Simulation summary

1. Ag₂GeTe₄Zn (space group I-4, no. 82): r2SCAN unit cell volume (16 atoms) 488.3 Å³
2. ordered CoGa₀.₅Al₀.₅ (space group Fm-3m, no. 225): PBEsol unit cell volume 181.3 Å³, number of atoms in the cell 16